* tetragonal GaAu4Sr2Ge3 [No. 115]: DFT-r2SCAN ε_2 at 3 eV excluding the intraband (Drude) term 9.2, ε_2 at 5 eV excluding the intraband (Drude) term 6.6